r²SCAN run on AlZn2CuTe4 in I-4 finished: cell volume per atom = 27.9 Å³ per atom